* trigonal Ba3Te2S (P-3m1), at 600 kelvin: r²SCAN+rVV10 phonon thermal conductivity in the a direction inside one 100 nm grain 1.3 W/mK, lattice thermal conductivity κL of an individual 100 nm crystallite along the b axis 1.3 W/mK, c-axis lattice thermal conductivity of a single 100 nm grain 1.4 W/mK
* monoclinic strontium manganese tin oxide (Sr2Mn2SnO8) (C2/m), at 600 kelvin: r²SCAN+U phonon thermal conductivity in the a direction inside one 100 nm grain 3.2 W/mK, lattice thermal conductivity κL of an individual 100 nm crystallite along the b axis 3.9 W/mK, c-axis lattice thermal conductivity of a single 100 nm grain 4.7 W/mK
* tetragonal La2MnZnAs2O2 (P-4m2), at 300 kelvin: DFT-r2SCAN phonon thermal conductivity in the a direction inside one 100 nm grain 6.4 W/mK, lattice thermal conductivity κL of an individual 100 nm crystallite along the b axis 6.4 W/mK, c-axis lattice thermal conductivity of a single 100 nm grain 1.9 W/mK
* rhombohedral MgMn2(BO3)2 (R-3), at 300 kelvin: r²SCAN+U phonon thermal conductivity in the a direction inside one 100 nm grain 3.8 W/mK, lattice thermal conductivity κL of an individual 100 nm crystallite along the b axis 3.8 W/mK, c-axis lattice thermal conductivity of a single 100 nm grain 3.1 W/mK
* LaRh2O6 (P-31m), at 300 K: DFT-r2SCAN phonon thermal conductivity in the a direction inside one 100 nm grain 5.6 W/mK, lattice thermal conductivity κL of an individual 100 nm crystallite along the b axis 5.6 W/mK, c-axis lattice thermal conductivity of a single 100 nm grain 3.5 W/mK
* Sr6YRh(BO3)6 (R-3), at 300 K: DFT-r2SCAN phonon thermal conductivity in the a direction inside one 100 nm grain 1.7 W/mK, lattice thermal conductivity κL of an individual 100 nm crystallite along the b axis 1.7 W/mK, c-axis lattice thermal conductivity of a single 100 nm grain 1.9 W/mK
* monoclinic Na2MgGeO4 (Pc), at 600 kelvin: DFT-r2SCAN phonon thermal conductivity in the a direction inside one 100 nm grain 2.9 W/mK, lattice thermal conductivity κL of an individual 100 nm crystallite along the b axis 2.5 W/mK, c-axis lattice thermal conductivity of a single 100 nm grain 3.3 W/mK
* monoclinic Ca2Mn2O2SeS (Cm), at 300 kelvin: DFT-r2SCAN phonon thermal conductivity in the a direction inside one 100 nm grain 2.2 W/mK, lattice thermal conductivity κL of an individual 100 nm crystallite along the b axis 3.5 W/mK, c-axis lattice thermal conductivity of a single 100 nm grain 2.2 W/mK
* monoclinic bismuth magnesium platinum oxide (Bi2MgPtO6) (P21/c), at 300 kelvin: DFT-r2SCAN phonon thermal conductivity in the a direction inside one 100 nm grain 3.5 W/mK, lattice thermal conductivity κL of an individual 100 nm crystallite along the b axis 2.4 W/mK, c-axis lattice thermal conductivity of a single 100 nm grain 2.9 W/mK
* orthorhombic barium aluminum phosphide (Ba3Al2P4) (Pnma), at 300 kelvin: r²SCAN+rVV10 phonon thermal conductivity in the a direction inside one 100 nm grain 0.99 W/mK, lattice thermal conductivity κL of an individual 100 nm crystallite along the b axis 1.5 W/mK, c-axis lattice thermal conductivity of a single 100 nm grain 0.99 W/mK
* trigonal CoIrAsO6 (P-31c), at 300 kelvin: r²SCAN+U phonon thermal conductivity in the a direction inside one 100 nm grain 7.0 W/mK, lattice thermal conductivity κL of an individual 100 nm crystallite along the b axis 7.0 W/mK, c-axis lattice thermal conductivity of a single 100 nm grain 3.9 W/mK
* monoclinic yttrium titanium vanadium oxide (Y2TiVO6) (P21/c), at 300 kelvin: r²SCAN+U phonon thermal conductivity in the a direction inside one 100 nm grain 3.6 W/mK, lattice thermal conductivity κL of an individual 100 nm crystallite along the b axis 3.6 W/mK, c-axis lattice thermal conductivity of a single 100 nm grain 3.4 W/mK
* monoclinic barium vanadium selenide (Ba2VSe4) (P21/m), at 300 kelvin: r²SCAN+rVV10 phonon thermal conductivity in the a direction inside one 100 nm grain 0.75 W/mK, lattice thermal conductivity κL of an individual 100 nm crystallite along the b axis 0.95 W/mK, c-axis lattice thermal conductivity of a single 100 nm grain 0.89 W/mK
* trigonal CdAlIO6 (P-31c), at 600 kelvin: DFT-r2SCAN phonon thermal conductivity in the a direction inside one 100 nm grain 4.0 W/mK, lattice thermal conductivity κL of an individual 100 nm crystallite along the b axis 4.0 W/mK, c-axis lattice thermal conductivity of a single 100 nm grain 2.0 W/mK
* triclinic AsO2 (P-1), at 300 kelvin: r²SCAN+rVV10 phonon thermal conductivity in the a direction inside one 100 nm grain 4.8 W/mK, lattice thermal conductivity κL of an individual 100 nm crystallite along the b axis 2.0 W/mK, c-axis lattice thermal conductivity of a single 100 nm grain 6.1 W/mK
* rhombohedral gold scandium oxide (AuScO2) (R-3m), at 300 kelvin: DFT-r2SCAN phonon thermal conductivity in the a direction inside one 100 nm grain 10 W/mK, lattice thermal conductivity κL of an individual 100 nm crystallite along the b axis 10 W/mK, c-axis lattice thermal conductivity of a single 100 nm grain 12 W/mK